Calculated properties

We ran r²SCAN on tetragonal YCuSn2 in P4/nmm and found that its conventional cell volume is 179.4 Å³ and its number of atoms in the cell is 8.
We ran Stillinger-Weber (force field) on monoclinic Hg5ZnSSe5 in Pm and found that its volume of the unit cell (Z = 1) is 319.3 Å³.
We ran r2SCAN+rVV10 on defect chalcopyrite CdAl2Te4 in I-4 and found that its cell volume V is 451.8 Å³ and its number of formula units Z is 2.
We ran SevenNet-l3i5+D3(BJ) (machine-learned potential) on triclinic C24H15F6O8SbS8 in P-1 and found that its conventional cell volume (Z = 1) is 730.9 Å³.
When trigonal Co5Pd in P-3m1 is calculated with MACE-MPA-0 (machine-learned potential), the cell volume (12 atoms) is 141.7 Å³ and the volume per atom is 11.81 Å³.
We ran r²SCAN on Ge in Ia-3 and found that its volume of the conventional unit cell is 337.9 Å³ and its number of atoms in the cell is 16.
We ran r²SCAN on triclinic CaMgTl2Br3Cl3 in P1 (remark: doubtful: the cells may differ in a second way, such as a distortion that only some of them made, so their differences needn't come from the stated change) and found that its conventional cell volume is 290.2 Å³ and its number of formula units Z is 1.
We ran GGA-PBEsol on rhombohedral Na4BaSb2 in R-3m and found that its conventional cell volume (hexagonal axes, 21 atoms) is 647.3 Å³ and its volume per atom is 30.82 Å³.
When Be2GeSiAs4 in Cc is calculated with r2SCAN+rVV10, the cell volume V is 1228 Å³ and the number of formula units Z is 8.
When tetragonal CoNi4Fe3 in I4/mmm is calculated with MACE-MPA-0 (machine-learned potential), the volume of the conventional unit cell is 180.9 Å³ and the number of atoms in the cell is 16.
When L12 Pt3Ga is calculated with sX-LDA, the cell volume V is 57.79 Å³, the number of atoms in the cell is 4 and the volume per atom is 14.45 Å³.
We ran r²SCAN on orthorhombic CsPt3Pb in Cmcm and found that its unit cell volume is 564.4 Å³ and its number of atoms in the cell is 20.